First-principles data

Al₂SiS [I4̄2d]
functional: HSE06+D3
calculated least direct gap: 2.11 eV
density: 2.27 g/cm³
energy above competing phases: 137 meV/atom

CuAl3P2Se2 [P-4m2], Al on Cu's site, in the growth that favours it most
functional: r²SCAN with HSE06 band edges
remark: further charges may be stable
formation energy with Fermi level at valence band top (charge +2): -0.66 eV
formation energy with Fermi level at valence band top (charge 0): 2.55 eV